{"compound": "LiSrBi", "space_group": "No. 62", "method": "r²SCAN+rVV10", "gap slope with pressure [meV/GPa]": -53.0, "calculated gap slope with log volume [eV]": 1.75, "calculated least direct gap slope with log volume [eV]": 1.75, "hydrostatic bulk modulus [GPa]": 33.0}